Computed values

compound	space group	theory	remark	result
Hf2Zr2S7Se	P3m1	rev-vdW-DF2	-	conventional cell volume 270.1 Å³; number of formula units Z 1; volume per atom 22.51 Å³
Li7Si2O6(AsO4)	P2_1	r²SCAN	-	unit cell volume 398.8 Å³; number of formula units Z 2
WSnSSe3	Pmn2_1	rVV10	-	volume of the unit cell 292.4 Å³; number of formula units Z 2
BaSr3Sn2S8	C2	HSE06	-	unit cell volume 805.4 Å³; number of formula units Z 2; volume per atom 28.76 Å³
CdZnSeTe	R3m	PBE	-	volume of the unit cell (hexagonal axes) 355.1 Å³; number of atoms in the cell 12; volume per atom 29.59 Å³
CoPd2	Cmcm	HSE06	-	volume of the unit cell 173.9 Å³; number of formula units Z 4; volume per atom 14.49 Å³
TiTaNbC3	P3m1	PET-OMat-S (machine-learned potential)	-	conventional cell volume 65.85 Å³; number of formula units Z 1
AuPd2Sn	P4/mmm	PET-OMat-S (machine-learned potential)	-	cell volume V 69.21 Å³; number of atoms in the cell 4
MgMnCl4	Fdd2	r²SCAN+U	-	unit cell volume 1066 Å³; number of formula units Z 8
HgZn2SSe2	Imm2	HSE06	-	conventional cell volume (Z = 2) 287.9 Å³
Pt3Al	I4/mcm	EAM (force field)	doubtful	unit cell volume (16 atoms) 240.2 Å³; volume per atom 15.01 Å³
Hf2Ni3Si4	Cmce	MACE-MPA-0 (machine-learned potential)	-	unit cell volume 486.4 Å³; number of atoms in the cell 36; volume per atom 13.51 Å³
dolerophanite (copper oxysulfate)	-	optB88-vdW	-	cell volume V (Z = 4) 388.5 Å³
TiTaO4	P2/c	PBEsol	-	unit cell volume (Z = 2) 132.2 Å³; volume per atom 11.01 Å³
Ge2Te3	R-3	r²SCAN+rVV10	-	conventional cell volume (hexagonal axes, Z = 6) 1007 Å³
NbMoS2Se2	Pm	PBE+D3(BJ)	-	conventional cell volume (Z = 1) 112.9 Å³; volume per atom 18.82 Å³
MgSc2SiSe6	P-1	r²SCAN+rVV10	-	unit-cell volume (Z = 2) 467.8 Å³
GeSi11	Cm	PET-OMat-S (machine-learned potential)	-	unit cell volume 495.6 Å³; number of atoms in the cell 24
CsKRhCl6	P312	r²SCAN+rVV10	-	unit cell volume (9 atoms) 308.5 Å³
CoNiRu4	P4/mmm	HSE06	-	unit cell volume 73.88 Å³; number of atoms in the cell 6
rock salt zirconium mononitride	Fm-3m	OFR2	-	unit cell volume 95.43 Å³; number of atoms in the cell 8; volume per atom 11.93 Å³
NiIrSi	Pnma	r²SCAN	-	cell volume 144.6 Å³; number of atoms in the cell 12
double perovskite Ca2GaNbO6	-	r²SCAN	-	volume of the unit cell (Z = 2) 229.4 Å³
GeSiO4	P6_3	LDA+U	-	cell volume V 185.8 Å³; number of atoms in the cell 12